Crystal; Space group; System; experiment; Method; Remark; Result
BaPd₄Sn₂; No. 140; -; -; r²SCAN; -; "unscreened plasma energy of free electrons 4.03 eV; least unscreened plasma energy over polarisations 3.84 eV; lowest plasmon 18.95 eV; plasmonic quality −ε1/ε2 at 633 nm 0.49; sunlight absorbed by an opaque piece 41 %; daylight through a 10 nm film 43 %"
Ti2AsTe2; R-3m; -; -; r2SCAN+rVV10; metallic, and in good metals electrons carry most of the heat; "bulk over shear modulus 1.60; longitudinal sound speed 3.64 km/s; transverse sound speed 2.12 km/s; mean sound speed 2.35 km/s; Debye temperature 246 K; minimum lattice thermal conductivity 0.54 W/(m K)"
Ca₄SiN₄; No. 14; -; -; r²SCAN; -; "electron density of states mass 0.55 m_e; effective density of conduction states at 300 K 1e+19 per cm³; distance to the next conduction band 0.76 eV; hole mass 5.5 m_e; hole density of states mass 4.9 m_e; effective density of valence states at 300 K 2.8e+20 per cm³"
KBiS2; R-3m; -; -; HSE06 + spin-orbit coupling; -; "undoped conductivity over relaxation time (a, 900 K) 0.0024 ×10¹⁸ per Ω m s; undoped conductivity over relaxation time (c, 900 K) 0.00015 ×10¹⁸ per Ω m s"
BaTe3O8; P42/m; -; -; r2SCAN+rVV10; -; energy of formation -1.61 eV per atom
Re/Si(111) interface; -; -; Re on Si: Schottky barrier for electrons 0.77 eV ((100) face, n-type Si, polycrystalline metal, I-V); r2SCAN with HSE06 band edges; -; "electron barrier 0.55 eV; hole barrier 0.56 eV"
cubic LaS(100) contact to rhombohedral Bi₂Se₃(0001); -; -; -; r2SCAN+rVV10 with HSE06 band edges; this method failed a lab check: a barrier's change between two metals on one substrate; hole barrier 1.13 eV
ordered HgSe₀.₅Te₀.₅; No. 160; -; -; Stillinger-Weber (force field); without LO-TO splitting; top optical phonon 208 cm⁻¹
Hg₄ZnSeTe₄; No. 8; -; -; Stillinger-Weber (force field); without LO-TO splitting; top optical phonon 282 cm⁻¹
La₃Ti₂N₆; -; (101) surface slab, thickness ≈ 8 Å, indices referred to the ordered cell, Cr substituted for the outermost Ti; -; GGA-PBEsol; -; largest spin moment on one atom 0.714 μB
Cu₂NiO₂; No. 164; -; -; LDA; -; net moment 0.19 μB per atom
InGa₃PAs₃; No. 160; -; -; r2SCANh; -; computed band gap 1.02 eV
AgAlGe₂O₆; No. 15; -; -; r²SCAN; -; "energy above hull 75 meV/atom; cohesive energy 5.02 eV/atom; density 4.54 g/cm³"
NbN(100) contact to ML GeS; -; -; -; r2SCAN+rVV10 with HSE06 band edges; "the sheet didn't stay whole; this method failed a lab check: a barrier's change between two contacts, against spectra"; "electron barrier 0.629 eV; hole barrier 1.77 eV"
Au5Zn4Sn; P4/mmm; -; -; r²SCAN; -; "permittivity at 633 nm (ε1) -29; permittivity at 633 nm (ε2) 24"
La₂Pd₃Si; No. 69; -; -; r²SCAN; -; "field gradient Vzz (Si) 2.07 ×10²¹ V/m²; field gradient's asymmetry (Si) 0.33"